Calculations on SrPdF4 (I4/mcm) (300 K) with r²SCAN yield a median mean free path of heat-carrying phonons of 38 nm, a median group velocity of heat-carrying phonons of 2.3 km/s and a τ_median of heat-conducting phonons of 15 ps.